Simulation summary

HfMoSn (I4mm) / r2SCAN / distance to the convex hull 80 meV atom⁻¹ / energy of cohesion 5.27 eV/atom / density of states at the Fermi level 0.13 per eV per atom / band value of the electronic specific heat coefficient 0.93 mJ/(mol K²) / ρ_calc 11.34 g cm⁻³ / heat of formation with spin-orbit effects included -0.186 eV/atom
Co2 Ge2 Mg1 Y1 (#164) / r2SCAN / distance to the convex hull 75 meV atom⁻¹ / energy of cohesion 4.26 eV/atom / density of states at the Fermi level 0.49 per eV per atom / band value of the electronic specific heat coefficient 6.96 mJ/(mol K²) / ρ_calc 6.42 g cm⁻³
Au2 Mg3 Y3 Zn1 (#189) / r2SCAN / distance to the convex hull 0.0 meV atom⁻¹ / energy of cohesion 3.47 eV/atom / density of states at the Fermi level 0.68 per eV per atom / band value of the electronic specific heat coefficient 14.31 mJ/(mol K²) / ρ_calc 6.52 g cm⁻³ / heat of formation with spin-orbit effects included -0.622 eV/atom
VMoRh2 (P4/mmm) / r2SCAN / distance to the convex hull 43 meV atom⁻¹ / energy of cohesion 5.58 eV/atom / density of states at the Fermi level 0.84 per eV per atom / band value of the electronic specific heat coefficient 7.92 mJ/(mol K²) / ρ_calc 10.5 g cm⁻³
Al4 Au1 Pt3 Y2 (#115) / r2SCAN / distance to the convex hull 37 meV atom⁻¹ / energy of cohesion 5.40 eV/atom / density of states at the Fermi level 0.55 per eV per atom / band value of the electronic specific heat coefficient 13.0 mJ/(mol K²) / ρ_calc 9.53 g cm⁻³ / heat of formation with spin-orbit effects included -1.092 eV/atom
Fe1 Pd2 Pt6 (#136) / r2SCAN / distance to the convex hull 4 meV atom⁻¹ / energy of cohesion 5.38 eV/atom / density of states at the Fermi level 0.84 per eV per atom / band value of the electronic specific heat coefficient 17.91 mJ/(mol K²) / ρ_calc 17.83 g cm⁻³ / heat of formation with spin-orbit effects included -0.157 eV/atom
Ag3 Ba2 Mg5 (#72) / r2SCAN / distance to the convex hull 65 meV atom⁻¹ / energy of cohesion 2.26 eV/atom / density of states at the Fermi level 0.65 per eV per atom / band value of the electronic specific heat coefficient 15.3 mJ/(mol K²) / ρ_calc 4.25 g cm⁻³
Ag1 Cr1 O4 (#63) / r2SCAN / distance to the convex hull 53 meV atom⁻¹ / energy of cohesion 4.17 eV/atom / density of states at the Fermi level 0.07 per eV per atom / band value of the electronic specific heat coefficient 0.96 mJ/(mol K²) / ρ_calc 4.43 g cm⁻³